K1 Nb1 O8 V2 (space group No. 62) by DFT-r2SCAN → field gradient Vzz (K) 1.12 ×10²¹ V/m², field gradient's asymmetry (K) 0.74, quadrupole coupling size (K) 1.64 MHz, highest NQR line (K) 0.891 MHz, field gradient Vzz (Nb) -1.95 ×10²¹ V/m², field gradient's asymmetry (Nb) 0.66
B1 F4 Ga1 (space group No. 62) by DFT-r2SCAN → vibrational free energy (50 K) 69 meV/atom, vibrational free energy (100 K) 63 meV/atom, vibrational free energy (200 K) 44 meV/atom, vibrational free energy (298 K) 17 meV/atom, vibrational free energy (600 K) -101 meV/atom, vibrational free energy (1000 K) -311 meV/atom
C$_{12}$H$_{9}$GdN$_{2}$O$_{8}$ (space group No. 9) by r2SCAN+rVV10 shifted to the HSE06 gap → refractive index at 589 nm (at 18° from c) 1.62, refractive index at 589 nm (at 11° from a) 2.07, refractive index at 589 nm (along b) 2.18
Mo$_{3}$Hf–amorphous HfO$_{2}$ interface by DFT-r2SCAN (remark: a learned potential made the glass) → work function of the parted electrode 3.724 eV, unrelaxed work of separation 3.367 J/m²